Calculated properties

Hg4CdTe5 (space group I-4m2) by Stillinger-Weber (force field) → unit-cell volume 675.1 Å³, number of formula units Z 2
GeSi7C2 (space group R3m) by r2SCAN → volume of the conventional unit cell (hexagonal axes, 30 atoms) 492.3 Å³, volume per atom 16.41 Å³
AlTlPAs (space group R3m) by PBEsol → cell volume (hexagonal axes) 597.2 Å³, number of atoms in the cell 24
BiPtLiNa (space group F-43m) by r2SCAN → volume of the conventional unit cell (16 atoms) 304.8 Å³
HfNa2Br2I4 (space group C2/m) by HSE06 → unit cell volume 734.9 Å³, number of atoms in the cell 18
Co3Mn (space group P-6m2) by MEAM (force field) → volume of the conventional unit cell (4 atoms) 45.07 Å³
LiCrO2 (space group C2/m) by rigid-ion Morse (force field) (remark: doubtful: it relaxed to a cell whose proportions differ from the given one's by over 8%) → unit cell volume 70.35 Å³, number of formula units Z 2
Zn3Cd3S2Te4 (space group P3m1) by Stillinger-Weber (force field) → unit cell volume (12 atoms) 333.5 Å³
CaH2P4O12 (space group P2_1/c) by r2SCAN → volume of the unit cell (38 atoms) 489.4 Å³
ZnMg14Sb (space group P-6m2) by r2SCAN → unit cell volume (16 atoms) 350.9 Å³
tin arsenide (space group P6_3/mmc) by PET-OMAD-S (machine-learned potential) → volume of the conventional unit cell 94.98 Å³, number of formula units Z 2
AlTi2C (space group R-3m) by r2SCAN → unit-cell volume (hexagonal axes, 12 atoms) 167.0 Å³, volume per atom 13.92 Å³